Within DFT-r2SCAN, Ca5Au2Zn (#140) is found to have a spectral reflectance R(λ) at 450 nm of 73 %, a spectral reflectance R(λ) at 550 nm of 75 %, a spectral reflectance R(λ) at 633 nm of 71 % and a spectral reflectance R(λ) at 650 nm of 72 %.
Within DFT-r2SCAN, VRhIr2 (#38) is found to have a spectral reflectance R(λ) at 450 nm of 71 %, a spectral reflectance R(λ) at 550 nm of 68 %, a spectral reflectance R(λ) at 633 nm of 67 % and a spectral reflectance R(λ) at 650 nm of 67 %.
Zr2TaPd (P4/mmm) was studied in DFT-r2SCAN, where its spectral reflectance R(λ) at 450 nm equals 51 %, its spectral reflectance R(λ) at 550 nm equals 66 %, its spectral reflectance R(λ) at 633 nm equals 63 % and its spectral reflectance R(λ) at 650 nm equals 64 %.
Y3MgRhPt2Zn2 (#38) was studied in DFT-r2SCAN, where its spectral reflectance R(λ) at 450 nm equals 46 %, its spectral reflectance R(λ) at 550 nm equals 45 %, its spectral reflectance R(λ) at 633 nm equals 61 % and its spectral reflectance R(λ) at 650 nm equals 62 %.
La6P2NSe3 (C2/m) was studied in r²SCAN+rVV10, where its spectral reflectance R(λ) at 450 nm equals 26 %, its spectral reflectance R(λ) at 550 nm equals 21 %, its spectral reflectance R(λ) at 633 nm equals 13 % and its spectral reflectance R(λ) at 650 nm equals 11 %.
Ca2RuRh3Si4 (#115) was studied in DFT-r2SCAN, where its spectral reflectance R(λ) at 450 nm equals 44 %, its spectral reflectance R(λ) at 550 nm equals 49 %, its spectral reflectance R(λ) at 633 nm equals 48 % and its spectral reflectance R(λ) at 650 nm equals 48 %.
Sr2Y2Ge2O (#139) was studied in DFT-r2SCAN, where its spectral reflectance R(λ) at 450 nm equals 45 %, its spectral reflectance R(λ) at 550 nm equals 35 %, its spectral reflectance R(λ) at 633 nm equals 39 % and its spectral reflectance R(λ) at 650 nm equals 40 %.
CuAuZn5 (#74) was studied in DFT-r2SCAN, where its spectral reflectance R(λ) at 450 nm equals 69 %, its spectral reflectance R(λ) at 550 nm equals 71 %, its spectral reflectance R(λ) at 633 nm equals 68 % and its spectral reflectance R(λ) at 650 nm equals 69 %.
TaW3 (#123) was studied in DFT-r2SCAN, where its spectral reflectance R(λ) at 450 nm equals 52 %, its spectral reflectance R(λ) at 550 nm equals 53 %, its spectral reflectance R(λ) at 633 nm equals 59 % and its spectral reflectance R(λ) at 650 nm equals 60 %.
Cu12GaGe3 (#123) was studied in DFT-r2SCAN, where its spectral reflectance R(λ) at 450 nm equals 45 %, its spectral reflectance R(λ) at 550 nm equals 78 %, its spectral reflectance R(λ) at 633 nm equals 87 % and its spectral reflectance R(λ) at 650 nm equals 87 %.
BaRh2Ga3 (#63) was studied in DFT-r2SCAN, where its spectral reflectance R(λ) at 450 nm equals 48 %, its spectral reflectance R(λ) at 550 nm equals 53 %, its spectral reflectance R(λ) at 633 nm equals 57 % and its spectral reflectance R(λ) at 650 nm equals 57 %.
Within DFT-r2SCAN, RhCuZn2 (#225) is found to have a spectral reflectance R(λ) at 450 nm of 44 %, a spectral reflectance R(λ) at 550 nm of 59 %, a spectral reflectance R(λ) at 633 nm of 63 % and a spectral reflectance R(λ) at 650 nm of 64 %.
TiNi2Ir (#123) was studied in DFT-r2SCAN, where its spectral reflectance R(λ) at 450 nm equals 68 %, its spectral reflectance R(λ) at 550 nm equals 68 %, its spectral reflectance R(λ) at 633 nm equals 67 % and its spectral reflectance R(λ) at 650 nm equals 66 %.
Within DFT-r2SCAN, ErHg2 (#191) is found to have a spectral reflectance R(λ) at 450 nm of 46 %, a spectral reflectance R(λ) at 550 nm of 52 %, a spectral reflectance R(λ) at 633 nm of 57 % and a spectral reflectance R(λ) at 650 nm of 57 %.
TiTaCrIr (F-43m) was studied in DFT-r2SCAN, where its spectral reflectance R(λ) at 450 nm equals 62 %, its spectral reflectance R(λ) at 550 nm equals 61 %, its spectral reflectance R(λ) at 633 nm equals 65 % and its spectral reflectance R(λ) at 650 nm equals 65 %.
MnFe2Rh (#119) was studied in DFT-r2SCAN, where its spectral reflectance R(λ) at 450 nm equals 60 %, its spectral reflectance R(λ) at 550 nm equals 57 %, its spectral reflectance R(λ) at 633 nm equals 60 % and its spectral reflectance R(λ) at 650 nm equals 61 %.
CaCo2Si2N (#139) was studied in DFT-r2SCAN, where its spectral reflectance R(λ) at 450 nm equals 37 %, its spectral reflectance R(λ) at 550 nm equals 39 %, its spectral reflectance R(λ) at 633 nm equals 40 % and its spectral reflectance R(λ) at 650 nm equals 40 %.
Within DFT-r2SCAN, Sc3ZrAl8 (R3m) is found to have a spectral reflectance R(λ) at 450 nm of 56 %, a spectral reflectance R(λ) at 550 nm of 63 %, a spectral reflectance R(λ) at 633 nm of 63 % and a spectral reflectance R(λ) at 650 nm of 62 %.
VCrRuAl (F-43m) was studied in DFT-r2SCAN, where its spectral reflectance R(λ) at 450 nm equals 52 %, its spectral reflectance R(λ) at 550 nm equals 51 %, its spectral reflectance R(λ) at 633 nm equals 50 % and its spectral reflectance R(λ) at 650 nm equals 50 %.
Within DFT-r2SCAN, Ba6MgZn5 (Cmmm) is found to have a spectral reflectance R(λ) at 450 nm of 62 %, a spectral reflectance R(λ) at 550 nm of 60 %, a spectral reflectance R(λ) at 633 nm of 50 % and a spectral reflectance R(λ) at 650 nm of 49 %.
ScAu2Sb (P4/mmm) was studied in DFT-r2SCAN, where its spectral reflectance R(λ) at 450 nm equals 55 %, its spectral reflectance R(λ) at 550 nm equals 57 %, its spectral reflectance R(λ) at 633 nm equals 57 % and its spectral reflectance R(λ) at 650 nm equals 57 %.
antiperovskite Co3SnC was studied in DFT-r2SCAN, where its spectral reflectance R(λ) at 450 nm equals 38 %, its spectral reflectance R(λ) at 550 nm equals 46 %, its spectral reflectance R(λ) at 633 nm equals 38 % and its spectral reflectance R(λ) at 650 nm equals 39 %.
Within DFT-r2SCAN, Ba2Rh5Si4 (#69) is found to have a spectral reflectance R(λ) at 450 nm of 36 %, a spectral reflectance R(λ) at 550 nm of 47 %, a spectral reflectance R(λ) at 633 nm of 49 % and a spectral reflectance R(λ) at 650 nm of 50 %.
Ta4SiC2 (#63) was studied in DFT-r2SCAN, where its spectral reflectance R(λ) at 450 nm equals 51 %, its spectral reflectance R(λ) at 550 nm equals 56 %, its spectral reflectance R(λ) at 633 nm equals 56 % and its spectral reflectance R(λ) at 650 nm equals 56 %.